{"formula": "iron tetrachloride", "sg": "Cmmm, orthorhombic", "xc": "SCAN+rVV10", "net magnetic moment [μB per formula unit]": 0.00}